Compound  Symmetry  Functional  Energy of mixing from RaAsH and RaPH in the R3m structure [meV/atom]
monoclinic Ra2AsPH2  Pm  TM  2.577